rhombohedral BiSiSe₃ [R3̄], n-type carriers by HSE06 + spin-orbit coupling => Seebeck coefficient at 300 K and a carrier concentration of 1e+18 cm⁻³ -310 uV/K, Seebeck coefficient at 300 K and a carrier concentration of 1e+19 cm⁻³ -139 uV/K, Seebeck coefficient at 300 K and a carrier concentration of 1e+20 cm⁻³ -53 uV/K, Seebeck coefficient at 300 K and a carrier concentration of 1e+21 cm⁻³ -41 uV/K
trigonal Li₂BaMg(PO₄)₂ [P3̄], holes in the valence band by r2SCAN + spin-orbit coupling => Seebeck coefficient at 300 K and a carrier concentration of 1e+18 cm⁻³ 763 uV/K, Seebeck coefficient at 300 K and a carrier concentration of 1e+19 cm⁻³ 565 uV/K, Seebeck coefficient at 300 K and a carrier concentration of 1e+20 cm⁻³ 370 uV/K, Seebeck coefficient at 300 K and a carrier concentration of 1e+21 cm⁻³ 191 uV/K
orthorhombic CuS₂F [C222₁], n-type carriers by r2SCAN + spin-orbit coupling (remark: The undoped crystal's own electrons and holes change the coefficient by 10 μV/K or more up to 10²¹ per cm³ at 300 K, up to 10²¹ at 600 K and up to 10²¹ at 900 K, and the second set's often at heavier doping and lower temperature too. Those values hang on the overlap, and on giving electrons and holes the same relaxation time. r2SCAN can close a real gap. HSE06 gives these bands no gap) => Seebeck coefficient at 300 K and a carrier concentration of 1e+18 cm⁻³ -4 uV/K, Seebeck coefficient at 300 K and a carrier concentration of 1e+19 cm⁻³ -4 uV/K, Seebeck coefficient at 300 K and a carrier concentration of 1e+20 cm⁻³ -5 uV/K, Seebeck coefficient at 300 K and a carrier concentration of 1e+21 cm⁻³ -6 uV/K
orthorhombic Zn₅Te₄S [Imm2], n-type carriers by HSE06 + spin-orbit coupling => Seebeck coefficient at 300 K and a carrier concentration of 1e+18 cm⁻³ -254 uV/K, Seebeck coefficient at 300 K and a carrier concentration of 1e+19 cm⁻³ -95 uV/K, Seebeck coefficient at 300 K and a carrier concentration of 1e+20 cm⁻³ -26 uV/K
hexagonal Mo₂SeS₃ [P6̄m2], holes in the valence band by r2SCAN + spin-orbit coupling (remark: The undoped crystal's own electrons and holes change the coefficient by 10 μV/K or more up to 10¹⁹ per cm³ at 900 K, and the second set's often at heavier doping and lower temperature too. Those values hang on the gap, and on giving electrons and holes the same relaxation time. r2SCAN usually makes a gap too narrow) => Seebeck coefficient at 300 K and a carrier concentration of 1e+18 cm⁻³ 519 uV/K, Seebeck coefficient at 300 K and a carrier concentration of 1e+19 cm⁻³ 321 uV/K, Seebeck coefficient at 300 K and a carrier concentration of 1e+20 cm⁻³ 136 uV/K, Seebeck coefficient at 300 K and a carrier concentration of 1e+21 cm⁻³ 37 uV/K
NH4BPO4F [P213], holes by HSE06 + spin-orbit coupling (remark: The holes are so heavy that they may hop rather than move in bands, which the calculation assumes) => Seebeck coefficient at 300 K and a carrier concentration of 1e+18 cm⁻³ 816 uV/K, Seebeck coefficient at 300 K and a carrier concentration of 1e+19 cm⁻³ 617 uV/K, Seebeck coefficient at 300 K and a carrier concentration of 1e+20 cm⁻³ 418 uV/K, Seebeck coefficient at 300 K and a carrier concentration of 1e+21 cm⁻³ 215 uV/K
orthorhombic BaSrGe [Pnma], holes in the valence band by r2SCAN + spin-orbit coupling (remark: The undoped crystal's own electrons and holes change the coefficient by 10 μV/K or more up to 10¹⁸ per cm³ at 300 K, up to 10¹⁹ at 600 K and up to 10²⁰ at 900 K, and the second set's often at heavier doping and lower temperature too. Those values, of which some even have their sign reversed, hang on the gap, and on giving electrons and holes the same relaxation time. r2SCAN usually makes a gap too narrow. HSE06 gives these bands a gap of 0.36 eV) => Seebeck coefficient at 300 K and a carrier concentration of 1e+18 cm⁻³ 363 uV/K, Seebeck coefficient at 300 K and a carrier concentration of 1e+19 cm⁻³ 196 uV/K, Seebeck coefficient at 300 K and a carrier concentration of 1e+20 cm⁻³ 64 uV/K
Heusler LiAg₂In [Fm3̄m], holes in the valence band by r2SCAN + spin-orbit coupling (remark: The undoped crystal's own electrons and holes change the coefficient by 10 μV/K or more up to 10²¹ per cm³ at 300 K, up to 10²¹ at 600 K and up to 10²¹ at 900 K, and the second set's often at heavier doping and lower temperature too. Those values hang on the overlap, and on giving electrons and holes the same relaxation time. r2SCAN can close a real gap) => Seebeck coefficient at 300 K and a carrier concentration of 1e+18 cm⁻³ 0 uV/K, Seebeck coefficient at 300 K and a carrier concentration of 1e+19 cm⁻³ 0 uV/K, Seebeck coefficient at 300 K and a carrier concentration of 1e+20 cm⁻³ 0 uV/K, Seebeck coefficient at 300 K and a carrier concentration of 1e+21 cm⁻³ 0 uV/K
monoclinic iridium(III) bromide (IrBr₃) [C2/m], n-type carriers by r2SCAN + spin-orbit coupling => Seebeck coefficient at 300 K and a carrier concentration of 1e+18 cm⁻³ -659 uV/K, Seebeck coefficient at 300 K and a carrier concentration of 1e+19 cm⁻³ -462 uV/K, Seebeck coefficient at 300 K and a carrier concentration of 1e+20 cm⁻³ -276 uV/K, Seebeck coefficient at 300 K and a carrier concentration of 1e+21 cm⁻³ -131 uV/K
rhombohedral SiAsTe₃ [R3̄], n-type carriers by r2SCAN + spin-orbit coupling (remark: The undoped crystal's own electrons and holes change the coefficient by 10 μV/K or more up to 10¹⁹ per cm³ at 900 K, and the second set's often at heavier doping and lower temperature too. Those values hang on the gap, and on giving electrons and holes the same relaxation time. r2SCAN usually makes a gap too narrow. HSE06 gives these bands a gap of 0.89 eV) => Seebeck coefficient at 300 K and a carrier concentration of 1e+18 cm⁻³ -333 uV/K, Seebeck coefficient at 300 K and a carrier concentration of 1e+19 cm⁻³ -199 uV/K, Seebeck coefficient at 300 K and a carrier concentration of 1e+20 cm⁻³ -104 uV/K, Seebeck coefficient at 300 K and a carrier concentration of 1e+21 cm⁻³ -34 uV/K
MgBeTe2 [I-42d], holes by r2SCAN + spin-orbit coupling => Seebeck coefficient at 300 K and a carrier concentration of 1e+18 cm⁻³ 481 uV/K, Seebeck coefficient at 300 K and a carrier concentration of 1e+19 cm⁻³ 290 uV/K, Seebeck coefficient at 300 K and a carrier concentration of 1e+20 cm⁻³ 128 uV/K, Seebeck coefficient at 300 K and a carrier concentration of 1e+21 cm⁻³ 38 uV/K
monoclinic HgGeSe [C2/m], holes in the valence band by r2SCAN + spin-orbit coupling (remark: The undoped crystal's own electrons and holes change the coefficient by 10 μV/K or more up to 10²⁰ per cm³ at 300 K, up to 10²⁰ at 600 K and up to 10²⁰ at 900 K, and the second set's often at heavier doping and lower temperature too. Those values, of which some even have their sign reversed, hang on the overlap, and on giving electrons and holes the same relaxation time. r2SCAN can close a real gap. HSE06 gives these bands no gap) => Seebeck coefficient at 300 K and a carrier concentration of 1e+18 cm⁻³ -19 uV/K, Seebeck coefficient at 300 K and a carrier concentration of 1e+19 cm⁻³ -19 uV/K, Seebeck coefficient at 300 K and a carrier concentration of 1e+20 cm⁻³ -16 uV/K
K4Na2TeO6 [P21/c], electrons by HSE06 + spin-orbit coupling => Seebeck coefficient at 300 K and a carrier concentration of 1e+18 cm⁻³ -388 uV/K, Seebeck coefficient at 300 K and a carrier concentration of 1e+19 cm⁻³ -199 uV/K, Seebeck coefficient at 300 K and a carrier concentration of 1e+20 cm⁻³ -61 uV/K